O5TiY2 (space group C2/m, No. 12), NSP calculation | r2SCAN | E_f -3.73 eV atom⁻¹